Computed values

TaNiSb (space group P63/mmc) by PBEsol+DMFT -> Sommerfeld coefficient γ 5.544 mJ/(mol K²)